[DFT (r2SCAN)] CrMn6V5 (Immm, no. 71): E_hull = 0.0 meV per atom, atomisation energy per atom = 4.05 eV per atom, electronic DOS g(EF) = 0.48 per eV per atom, γ_bare = 13.6 mJ/(mol K²), crystal density = 6.54 g cm⁻³
[DFT (r2SCAN)] Cs2PO3F (cesium monofluorophosphate) (Pnma, no. 62): constant-volume heat capacity (Cv, 50 K) = 66.5 J/(mol K), constant-volume heat capacity (Cv, 100 K) = 92.4 J/(mol K), constant-volume heat capacity (Cv, 200 K) = 117.6 J/(mol K), constant-volume heat capacity (Cv, 298 K) = 133.7 J/(mol K), constant-volume heat capacity (Cv, 600 K) = 158.2 J/(mol K), constant-volume heat capacity (Cv, 1000 K) = 168.0 J/(mol K)
[r2SCAN+rVV10] amorphous indium aluminum oxide (Al/(In+Al) = 0.4) (remark: a learned potential made the glass): phonon entropy Sph (T = 300 K) = 2.29 k_B per atom, zero-point energy = 72.3 meV per atom
[PBEsol+DMFT] Co5Ti (Cm, no. 8), (010) in-plane biaxial strain of +1.5%, no out-of-plane cell relaxation: γel = 58.692 mJ/(mol K²)